{"compound": "Co2VSiGe", "space_group": "Cmcm", "method": "PBEsol+DMFT", "Sommerfeld constant [mJ/(mol K²)]": 29.895}
{"compound": "MoCu2B4", "space_group": "Immm", "system": "+0.75% strain applied along the [010] axis", "method": "PBEsol+DMFT", "Sommerfeld constant [mJ/(mol K²)]": 11.781}
{"compound": "MnRe3Al2", "space_group": "Amm2", "method": "PBEsol+DMFT", "Sommerfeld constant [mJ/(mol K²)]": 10.362}
{"compound": "Mg2IrCuO6", "space_group": "R3", "method": "PBEsol+DMFT", "Sommerfeld constant [mJ/(mol K²)]": 25.04}
{"compound": "Hf4Fe3Rh", "space_group": "Pmmm", "method": "PBEsol+DMFT", "Sommerfeld constant [mJ/(mol K²)]": 20.656}
{"compound": "YMnSiN", "space_group": "P4/nmm", "method": "PBEsol+DMFT", "Sommerfeld constant [mJ/(mol K²)]": 24.836}
{"compound": "CoCuSn", "space_group": "I4mm", "system": "under an applied pressure of 8 GPa", "method": "PBEsol+DMFT", "Sommerfeld constant [mJ/(mol K²)]": 18.372}
{"compound": "YMn2Cu", "space_group": "R3m", "system": "lattice fixed to that of YMn2Zn", "method": "PBEsol+DMFT", "Sommerfeld constant [mJ/(mol K²)]": 3.436}
{"compound": "cubic dititanium carbide (Ti2C)", "method": "PBEsol+DMFT", "Sommerfeld constant [mJ/(mol K²)]": 2.898}
{"compound": "Zr3FeRh2", "space_group": "P4/mmm", "method": "PBEsol+DMFT", "Sommerfeld constant [mJ/(mol K²)]": 24.414}
{"compound": "TiNbAu", "space_group": "P4/nmm", "method": "PBEsol+DMFT", "Sommerfeld constant [mJ/(mol K²)]": 7.116}
{"compound": "Y4CoAg(1 0 0) slab", "space_group": "C2/c", "system": "film thickness 4.1 Å", "method": "PBEsol+DMFT", "Sommerfeld constant [mJ/(mol K²)]": 22.770}